First-principles data

HSE06 run on AlNO4 (space group P2_1, monoclinic) finished: unit cell volume = 134.4 Å³, number of atoms in the cell = 12
PBEsol run on CuMnSb (space group I-4m2, tetragonal) finished: unit cell volume (Z = 2) = 106.9 Å³
PET-OMat-S (machine-learned potential) run on CoNi4Pd (space group P4/mmm, tetragonal) finished: unit cell volume = 69.64 Å³, number of formula units Z = 1
PBE run on EuFe2As2 (space group I4/mmm) finished: unit cell volume (Z = 2) = 170.2 Å³, volume per atom = 17.02 Å³
r2SCAN run on N4SiWZn (space group Pm, monoclinic) finished: unit cell volume = 695.8 Å³, number of atoms in the cell = 70
r2SCAN run on BMo2P (space group P6_3/mmc, hexagonal) finished: unit cell volume (Z = 2) = 102.8 Å³
r2SCAN run on Cd3Hg2S3Se2 (space group Imm2, orthorhombic) finished: unit cell volume = 541.4 Å³, number of formula units Z = 2, volume per atom = 27.07 Å³
rev-vdW-DF2 run on GeSe2Sn (space group Pm, monoclinic) finished: unit cell volume = 408.2 Å³, number of formula units Z = 4, volume per atom = 25.51 Å³
PBEsol run on HgPSb (space group R3m, rhombohedral) finished: unit cell volume (hexagonal axes) = 221.9 Å³, number of formula units Z = 3, volume per atom = 24.66 Å³
Stillinger-Weber (force field) run on Cd3SeTe2 (space group Cm, monoclinic) finished: unit cell volume = 762.9 Å³, number of formula units Z = 4
r2SCAN run on Al3Cu2Ni8Ta2Zn5 (space group P4/mmm, tetragonal) finished: unit cell volume (Z = 1) = 249.2 Å³
r2SCAN run on CoGaGe2 (space group P2/c, monoclinic) finished: unit cell volume (Z = 4) = 248.0 Å³, volume per atom = 15.50 Å³
PBEsol run on Cd4SeTe3 (space group P3m1, trigonal) finished: unit cell volume = 258.9 Å³, number of formula units Z = 1, volume per atom = 32.36 Å³
PET-OMat-S (machine-learned potential) run on sodium bismuth sulfide (space group R-3m, rhombohedral) finished: unit cell volume (hexagonal axes) = 293.0 Å³, number of formula units Z = 3
r2SCAN run on CuSe6Y3 (space group P2_1/m, monoclinic) finished: unit cell volume (40 atoms) = 929.2 Å³
r2SCAN+U run on AgKO12Te2V2 (space group P-3, trigonal) finished: unit cell volume (18 atoms) = 247.3 Å³
PW91 run on HfO6PbSrTi (space group Pmm2, orthorhombic) finished: unit cell volume (Z = 1) = 135.9 Å³
PBE run on Hf3N5V2 (space group R-3m, rhombohedral) finished: unit cell volume (hexagonal axes, Z = 3) = 317.8 Å³, volume per atom = 10.59 Å³
r2SCAN run on InSe6TlZn3 (space group R3, rhombohedral) finished: unit cell volume (hexagonal axes, 33 atoms) = 857.6 Å³
HSE06 run on AgGaTa (space group P4/nmm, tetragonal) finished: unit cell volume = 103.8 Å³, number of formula units Z = 2
PBEsol run on BrF2IRb2 (space group Cmcm, orthorhombic) finished: unit cell volume = 667.4 Å³, number of formula units Z = 4, volume per atom = 27.81 Å³
PBE run on ZrGe2O6 (space group C222) finished: unit cell volume (18 atoms) = 358.3 Å³, volume per atom = 19.90 Å³
r2SCAN run on Gd4N2SSe2 (space group C2/m, monoclinic) finished: unit cell volume = 413.1 Å³, number of atoms in the cell = 18
PBEsol run on CdZnTe2 (space group P3m1) finished: unit cell volume (8 atoms) = 246.1 Å³